| Compound | Symmetry | System | Theory | Result |
|---|---|---|---|---|
| NaAuS | Cmcm | element: Na | r2SCAN+rVV10, harmonic | band-edge frequency ratio f_upper/f_lower of the first phononic bandgap calculated with r2SCAN (1 if no gap exists) 1.17; ZPVE (r²SCAN) 28.7 meV/atom; vibrational contribution to the entropy at 298 K using the r²SCAN functional 122.4 J/(mol K); mean vibration frequency of sodium atoms with the r²SCAN meta-GGA 136 cm⁻¹; average force constant of the Na atoms from the r2SCAN meta-GGA 29 N/m; single-axis r.m.s. atomic displacement √⟨u²⟩ of Na at T = 0 K (r2SCAN meta-GGA) 0.0826 Å |
| BaPtBi | P-6m2 | - | r2SCAN+rVV10, harmonic | band-edge frequency ratio f_upper/f_lower of the first phononic bandgap calculated with r2SCAN (1 if no gap exists) 1.16; ZPVE (r²SCAN) 14.6 meV/atom; vibrational contribution to the entropy at 298 K using the r²SCAN functional 157.5 J/(mol K) |
| LiSr₃SbO₆ | R-3c | element: Sb | r2SCAN, harmonic | band-edge frequency ratio f_upper/f_lower of the first phononic bandgap calculated with r2SCAN (1 if no gap exists) 1.11; ZPVE (r²SCAN) 54.9 meV/atom; vibrational contribution to the entropy at 298 K using the r²SCAN functional 258 J/(mol K); mean vibration frequency of antimony atoms with the r²SCAN meta-GGA 246 cm⁻¹; average force constant of the Sb atoms from the r2SCAN meta-GGA 617 N/m; single-axis r.m.s. atomic displacement √⟨u²⟩ of Sb at T = 0 K (r2SCAN meta-GGA) 0.0291 Å |
| AgYSe2 | P-3m1 | element: Ag | r2SCAN+rVV10, harmonic | band-edge frequency ratio f_upper/f_lower of the first phononic bandgap calculated with r2SCAN (1 if no gap exists) 1; ZPVE (r²SCAN) 22.0 meV/atom; vibrational contribution to the entropy at 298 K using the r²SCAN functional 169.6 J/(mol K); isochoric heat capacity at 298 K from r2SCAN harmonic lattice dynamics 96.8 J/(mol K); mean vibration frequency of silver atoms with the r²SCAN meta-GGA 59 cm⁻¹; single-axis r.m.s. atomic displacement √⟨u²⟩ of Ag at T = 298 K (r2SCAN meta-GGA) 0.165 Å |